First-principles data

Calculations on CuSc2Te2F4 [C2/m] with PET-MAD, harmonic, on a structure that the potential relaxed and DFT didn't yield a lowest zone-center optical phonon frequency (MLIP, imaginary shown as negative) of 10 cm⁻¹, a MLIP highest zone-center phonon frequency without the non-analytical correction of 624 cm⁻¹, a phonon ω<sub>min</sub> over cell-doubling q (ML potential, < 0 if imaginary) of 5 cm⁻¹, a wavenumber of the largest imaginary mode from a machine-learned force field (written as negative, 0 if absent) of 0 cm⁻¹, an upper limit of the phonon spectrum predicted by an ML potential of 637 cm⁻¹ and a MLIP-predicted mean phonon wavenumber of 211 cm⁻¹. Calculations on Co<sub>2</sub>CuSe<sub>3</sub> [No. 12] with PET-OMat, harmonic, on a structure that the potential relaxed and DFT didn't yield a lowest zone-center optical phonon frequency (MLIP, imaginary shown as negative) of 11 cm⁻¹, a MLIP highest zone-center phonon frequency without the non-analytical correction of 261 cm⁻¹, a phonon ω<sub>min</sub> over cell-doubling q (ML potential, < 0 if imaginary) of 5 cm⁻¹, a wavenumber of the largest imaginary mode from a machine-learned force field (written as negative, 0 if absent) of 0 cm⁻¹, an upper limit of the phonon spectrum predicted by an ML potential of 261 cm⁻¹ and a MLIP-predicted mean phonon wavenumber of 155 cm⁻¹. Calculations on Pb<sub>5</sub>GaY<sub>2</sub> [No. 123] (element: Y) with a learned potential, harmonic, on a structure that the potential relaxed and DFT didn't yield a lowest zone-center optical phonon frequency (MLIP, imaginary shown as negative) of 45 cm⁻¹, a MLIP highest zone-center phonon frequency without the non-analytical correction of 143 cm⁻¹, a phonon ω<sub>min</sub> over cell-doubling q (ML potential, < 0 if imaginary) of 21 cm⁻¹, a wavenumber of the largest imaginary mode from a machine-learned force field (written as negative, 0 if absent) of 0 cm⁻¹, an upper limit of the phonon spectrum predicted by an ML potential of 143 cm⁻¹ and a MLIP-predicted mean phonon wavenumber of 76 cm⁻¹. Calculations on Ta<sub>2</sub>ZrS<sub>6</sub> [No. 162] with a learned potential, harmonic, on a structure that the potential relaxed and DFT didn't yield a lowest zone-center optical phonon frequency (MLIP, imaginary shown as negative) of 79 cm⁻¹, a MLIP highest zone-center phonon frequency without the non-analytical correction of 374 cm⁻¹, a phonon ω<sub>min</sub> over cell-doubling q (ML potential, < 0 if imaginary) of 30 cm⁻¹, a wavenumber of the largest imaginary mode from a machine-learned force field (written as negative, 0 if absent) of 0 cm⁻¹, an upper limit of the phonon spectrum predicted by an ML potential of 388 cm⁻¹ and a MLIP-predicted mean phonon wavenumber of 225 cm⁻¹. With PET-MAD, harmonic, on a structure that the potential relaxed and DFT didn't, we obtain for La3MoAs5 [P21/c] a lowest zone-center optical phonon frequency (MLIP, imaginary shown as negative) of 11 cm⁻¹, a MLIP highest zone-center phonon frequency without the non-analytical correction of 312 cm⁻¹, a phonon ω<sub>min</sub> over cell-doubling q (ML potential, < 0 if imaginary) of 4 cm⁻¹, a wavenumber of the largest imaginary mode from a machine-learned force field (written as negative, 0 if absent) of 0 cm⁻¹, an upper limit of the phonon spectrum predicted by an ML potential of 312 cm⁻¹ and a MLIP-predicted mean phonon wavenumber of 140 cm⁻¹. Calculations on MnSrGeO<sub>5</sub> [No. 15] with PET-OMat, harmonic, on a structure that the potential relaxed and DFT didn't yield a lowest zone-center optical phonon frequency (MLIP, imaginary shown as negative) of 61 cm⁻¹, a MLIP highest zone-center phonon frequency without the non-analytical correction of 742 cm⁻¹, a phonon ω<sub>min</sub> over cell-doubling q (ML potential, < 0 if imaginary) of 55 cm⁻¹, a wavenumber of the largest imaginary mode from a machine-learned force field (written as negative, 0 if absent) of 0 cm⁻¹, an upper limit of the phonon spectrum predicted by an ML potential of 746 cm⁻¹ and a MLIP-predicted mean phonon wavenumber of 356 cm⁻¹. Calculations on In<sub>2</sub>GdO<sub>4</sub> [No. 160] with PET-OMat, harmonic, on a structure that the potential relaxed and DFT didn't yield a lowest zone-center optical phonon frequency (MLIP, imaginary shown as negative) of 39 cm⁻¹, a MLIP highest zone-center phonon frequency without the non-analytical correction of 606 cm⁻¹, a phonon ω<sub>min</sub> over cell-doubling q (ML potential, < 0 if imaginary) of 21 cm⁻¹, a wavenumber of the largest imaginary mode from a machine-learned force field (written as negative, 0 if absent) of 0 cm⁻¹, an upper limit of the phonon spectrum predicted by an ML potential of 606 cm⁻¹ and a MLIP-predicted mean phonon wavenumber of 271 cm⁻¹.